BaS2 [C2/c]
functional: r2SCAN+rVV10
hole polaron level above the VBM: 0.60 eV
hole self-trapping energy: 0.21 eV